Simulation summary

formula & symmetry & system & theory & remark & result \\
\hline
Ag$_2$TiCl$_6$ & No. 148 & - & DFT (LDA) & - & computed smallest direct gap 1.469 eV \\
Rb$_3$MnNp$_2$Te$_6$ & No. 12 & - & r2SCAN+rVV10 & - & states at Fermi level with spin-orbit coupling 0.19 per eV per atom \\
NbWMoS$_6$ & No. 156 & -3% axial strain in the [11$\bar{2}$0] direction & r2SCAN+D3(BJ) & - & density of states within about 0.2 eV of the Fermi level 0.281 states/eV per atom; energy relative to the unstrained cell 11.38 meV/atom; uniaxial stress, positive in tension -6.830 GPa \\
C$_5$H$_6$NO$_3$P & No. 33 & - & r2SCAN+rVV10 & - & distance to the next valence band 0.00 eV \\
CoPdO$_2$ & No. 12 & - & r2SCAN+U & - & largest atomic moment 2.56 μB; magnetisation 0.00 T; lead of parallel spins over the best other order -13 meV per magnetic atom \\
open-framework Si (Si24) & Cmcm & Ti substituting for Si (site 3 of 3), 1 in 36 & DFT (r2SCAN) & - & lattice constant a 3.839 Å; lattice constant b 10.79 Å; lattice constant c 12.78 Å; mean distance from the doped site to its 4 nearest neighbours 2.495 Å; change in volume per atom 1.586 % \\
Mn$_5$Co$_{24}$ & No. 217 & - & DFT (r2SCAN) & - & log moment slope with log volume 0.51; hydrostatic bulk modulus 190 GPa \\
TlPdF$_4$ & No. 15 & - & DFT (r2SCAN) & - & electron density of states mass 3.5 m_e; effective density of conduction states at 300 K 1.6e+20 per cm³; distance to the next conduction band of its spin 0.00 eV; hole mass 4.2 m_e; hole density of states mass 5.1 m_e; effective density of valence states at 300 K 2.9e+20 per cm³ \\
Ge$_3$AsP$_2$ & No. 12 & - & strained cells' levels (r2SCAN, without spin-orbit coupling) & - & electrons' deformation potential 2.9 eV \\
Ru$_2$HfSi & No. 225 & - & r2SCAN + SOC & The undoped crystal's own electrons and holes change the coefficient by 10 μV/K or more up to 10¹⁹ per cm³ at 600 K and up to 10¹⁹ at 900 K, and the second set's often at heavier doping and lower temperature too. Those values hang on the gap, and on giving electrons and holes the same relaxation time. HSE06 gives these bands a gap of 0.80 eV & undoped conductivity over relaxation time (300 K) 0.017 ×10¹⁸ per Ω m s; undoped conductivity over relaxation time (600 K) 0.79 ×10¹⁸ per Ω m s; undoped conductivity over relaxation time (900 K) 3.5 ×10¹⁸ per Ω m s \\
Ba$_2$Mn$_2$AlF$_{11}$ & No. 145 & - & r2SCAN+U & - & energy above hull 33 meV/atom; density 4.54 g/cm³ \\
LiAsF6 & R-3 & interstitial Li & r2SCAN with HSE06 band edges & further charges may be stable & emission width at 300 K (hole capture at charge 0) 1.00 eV \\
Hg$_2$IBr & No. 107 & - & r2SCAN+rVV10 & - & quadrupole coupling size (Br) 218 MHz; highest NQR line (Br) 109 MHz \\
LiAlB$_2$O$_5$ & No. 15 & - & DFT (r2SCAN) & - & field gradient Vzz (Al) -1.32 ×10²¹ V/m²; field gradient's asymmetry (Al) 0.94; quadrupole coupling size (Al) 4.66 MHz; highest NQR line (Al) 1.24 MHz \\
2H-MoS$_2$ & - & Ti on the Mo site neighboring P on the S site & hybrid DFT (HSE06) & P_S–Ti_Mo(-3) may not be converged; shallow levels aren't counted & lowest stable charge -3 e \\
AgZnCl$_3$ & No. 15 & - & r2SCAN+rVV10 & - & mean Bader basin volume (Ag) 19.3 Å³; mean Bader basin volume (Zn) 12.7 Å³; mean Bader basin volume (Cl) 28.2 Å³ \\